Simulation summary

Calculations on TiTa5C4 in C2/m with r2SCAN yield an unscreened plasma frequency of 3.22 eV, a root-mean-square Fermi velocity of 4.09 ×10⁵ m/s, a figure of merit ρ0λ of 21.4 ×10⁻¹⁶ Ω m², a ħω_p,min of 2.30 eV, a maximum plasma frequency of 3.85 eV and a ρλ product along the best axis of 15.3 ×10⁻¹⁶ Ω m².
With r2SCAN, we obtain for TaAgAu2 in P4/mmm an unscreened plasma frequency of 6.50 eV, a root-mean-square Fermi velocity of 7.22 ×10⁵ m/s, a figure of merit ρ0λ of 8.85 ×10⁻¹⁶ Ω m², a ħω_p,min of 5.32 eV, a maximum plasma frequency of 7.02 eV and a ρλ product along the best axis of 7.71 ×10⁻¹⁶ Ω m².
With r2SCAN, we obtain for MgIr in Cmmm an unscreened plasma frequency of 4.19 eV, a root-mean-square Fermi velocity of 6.07 ×10⁵ m/s, a figure of merit ρ0λ of 18.4 ×10⁻¹⁶ Ω m², a ħω_p,min of 3.23 eV, a maximum plasma frequency of 5.30 eV and a ρλ product along the best axis of 12.6 ×10⁻¹⁶ Ω m².
With r2SCAN, we obtain for Y2Cu2Si in C2/c an unscreened plasma frequency of 2.38 eV, a root-mean-square Fermi velocity of 2.63 ×10⁵ m/s, a figure of merit ρ0λ of 25.0 ×10⁻¹⁶ Ω m², a ħω_p,min of 2.13 eV, a maximum plasma frequency of 2.79 eV and a ρλ product along the best axis of 19.5 ×10⁻¹⁶ Ω m².
With r2SCAN, we obtain for Ti3NbC2 in R-3m an unscreened plasma frequency of 3.77 eV, a root-mean-square Fermi velocity of 3.09 ×10⁵ m/s, a figure of merit ρ0λ of 11.8 ×10⁻¹⁶ Ω m², a ħω_p,min of 3.65 eV, a maximum plasma frequency of 3.83 eV and a ρλ product along the best axis of 11.5 ×10⁻¹⁶ Ω m².
With r2SCAN, we obtain for Sr2YPd4Ga3 in P-4m2 an unscreened plasma frequency of 3.59 eV, a root-mean-square Fermi velocity of 4.20 ×10⁵ m/s, a figure of merit ρ0λ of 17.3 ×10⁻¹⁶ Ω m², a ħω_p,min of 2.22 eV, a maximum plasma frequency of 4.11 eV and a ρλ product along the best axis of 13.6 ×10⁻¹⁶ Ω m².
With r2SCAN, we obtain for Pd8Cu2In in C2/m an unscreened plasma frequency of 4.16 eV, a root-mean-square Fermi velocity of 3.94 ×10⁵ m/s, a figure of merit ρ0λ of 13.7 ×10⁻¹⁶ Ω m², a ħω_p,min of 3.73 eV, a maximum plasma frequency of 4.66 eV and a ρλ product along the best axis of 12.1 ×10⁻¹⁶ Ω m².
With r2SCAN, we obtain for Y2Ir3AlSi4 in P-4m2 an unscreened plasma frequency of 4.43 eV, a root-mean-square Fermi velocity of 5.28 ×10⁵ m/s, a figure of merit ρ0λ of 14.1 ×10⁻¹⁶ Ω m², a ħω_p,min of 2.54 eV, a maximum plasma frequency of 5.12 eV and a ρλ product along the best axis of 10.8 ×10⁻¹⁶ Ω m².
With r2SCAN, we obtain for BaAl3 in P63/mmc an unscreened plasma frequency of 3.94 eV, a root-mean-square Fermi velocity of 4.48 ×10⁵ m/s, a figure of merit ρ0λ of 16.1 ×10⁻¹⁶ Ω m², a ħω_p,min of 2.37 eV, a maximum plasma frequency of 5.94 eV and a ρλ product along the best axis of 8.24 ×10⁻¹⁶ Ω m².
With r2SCAN, we obtain for La3Ni3In8 in C2/m an unscreened plasma frequency of 2.70 eV, a root-mean-square Fermi velocity of 3.49 ×10⁵ m/s, a figure of merit ρ0λ of 25.9 ×10⁻¹⁶ Ω m², a ħω_p,min of 2.06 eV, a maximum plasma frequency of 3.36 eV and a ρλ product along the best axis of 17.1 ×10⁻¹⁶ Ω m².
Calculations on Y2FeRhGa4 in Amm2 with r2SCAN yield an unscreened plasma frequency of 2.22 eV, a root-mean-square Fermi velocity of 2.81 ×10⁵ m/s, a figure of merit ρ0λ of 31.2 ×10⁻¹⁶ Ω m², a ħω_p,min of 1.85 eV, a maximum plasma frequency of 2.66 eV and a ρλ product along the best axis of 22.0 ×10⁻¹⁶ Ω m².
Calculations on Eu3Bi2S4F4 in I4/mmm with r2SCAN+rVV10 yield an unscreened plasma frequency of 2.93 eV, a root-mean-square Fermi velocity of 2.08 ×10⁵ m/s, a figure of merit ρ0λ of 31.4 ×10⁻¹⁶ Ω m², a ħω_p,min of 0.11 eV, a maximum plasma frequency of 3.58 eV and a ρλ product along the best axis of 21.1 ×10⁻¹⁶ Ω m².